When Al₄BAs₅ (space group R3m, #160) is calculated with PET-OMat-S (machine-learned potential), the volume of the unit cell (hexagonal axes) is 650.9 Å³ and the number of atoms in the cell is 30.
When Y₄BCF (space group R3̄m, #166) is calculated with r²SCAN, the volume of the unit cell (hexagonal axes) is 837.9 Å³ and the number of atoms in the cell is 42.
We ran PBE on Mn₆O (space group P3̄1m, #162) and found that its volume of the unit cell (7 atoms) is 71.56 Å³.
We ran PBEsol on Ti₇Si₄N₁₃ (space group R3̄m, #166) and found that its volume of the unit cell (hexagonal axes) is 713.5 Å³, its number of atoms in the cell is 72 and its volume per atom is 9.910 Å³.
We ran PBEsol on Pb2Ge2SeSTe2 (space group Pm) and found that its volume of the unit cell (8 atoms) is 211.8 Å³ and its volume per atom is 26.48 Å³.
We ran PBEsol on AgNa₂RbS₂ (space group Pnnm, #58) and found that its volume of the unit cell (12 atoms) is 329.2 Å³.
When GaScY₂N₄ (space group P2/m, #10) is calculated with PET-OMAD-S+D3(BJ) (machine-learned potential), the volume of the unit cell is 96.42 Å³ and the number of formula units Z is 1.
We ran PBEsol on GaPdLaN (space group P4/nmm, #129) and found that its volume of the unit cell (Z = 2) is 137.1 Å³.